Computed values

formula & symmetry & case & functional & remark & energy of formation [eV per atom] \\
\hline
Cr₂V₂C₃ & #12 & - & MACE-MPA-0 (machine-learned potential) & - & -0.36 \\
Ni₃Ir₃Zr₂ & #47 & - & PBEsol & - & -0.58 \\
MgIrB & P-6m2 & - & r²SCAN & - & -0.44 \\
Pb₄Pt₄K₃ & #217 & - & r²SCAN & - & -0.32 \\
Ga₃Ir₂Y₂ & #12 & - & r²SCAN & - & -0.86 \\
Au3Ag4 & Immm & - & PBEsol & - & -0.06 \\
AuRh₃Mg₄ & #166 & - & r²SCAN & - & -0.55 \\
InSb₄Al₂N₇ & #160 & - & PET-OMAD-S (machine-learned potential) & - & 0.10 \\
Nb3WNi4Ge4 & Pm & - & WC & doubtful: it includes the strain energy of another functional's geometry & -0.42 \\
GaZn₃Ag & #63 & - & r²SCAN & - & 0.02 \\
Pb₃SnGeSi & #8 & - & r²SCAN & - & 0.21 \\
Sr2.667Ca0.333SiO & Pnma & random alloy & r2SCAN+rVV10 & - & -1.54 \\
InPb₄Sb₃O₁₃ & #160 & - & r²SCAN & - & -1.57 \\
Hf2Zr4In3N3 & C2/c & - & r²SCAN & - & -1.20 \\
TaGeAs & #129 & - & r²SCAN & - & -0.39 \\
In₂Pd₃Mg & #164 & - & r²SCAN & - & -0.67 \\
Sc2Cr2TiO8 & C2/m & - & r²SCAN & - & -3.17 \\
NbTaMgBa₃O₉ & #156 & - & r²SCAN & - & -3.26 \\
In₄AuPd₂ & #12 & - & MACE-MPA-0 (machine-learned potential) & - & -0.36 \\
Fe4GaAl5 & Pmmm & - & r²SCAN & - & -0.14 \\
GaAu₂BaSi & #129 & - & HSE06 & doubtful: it includes the strain energy of another functional's geometry & -0.51 \\
Mn₃Ag₄O₈ & #155 & - & r2SCAN+U & - & -1.22 \\
lithium zinc germanate & #7 & - & r²SCAN & - & -2.04 \\
Ga₃RuBa & #8 & - & r²SCAN & - & -0.46 \\
Ta₆Mg₃O₁₁ & #164 & - & r²SCAN & - & -2.68 \\
InZn₂AgTe₄ & #82 & - & r2SCAN+rVV10 & - & -0.42 \\
Tl3Tm2ScTe6 & C2/m & - & r2SCAN+rVV10 & - & -1.16 \\
SnAuCaSr & #216 & - & r²SCAN & - & -0.72 \\
Np₂ScCs₃S₆ & #12 & - & r2SCAN+rVV10 & - & -1.94 \\
LaHfB4 & P6/mmm & - & r²SCAN & - & -0.70 \\
Rb2K2V2O7 & C2/m & - & r²SCAN & - & -2.47 \\
Be₂ZnSi₃N₆ & #5 & - & r²SCAN & - & -1.22 \\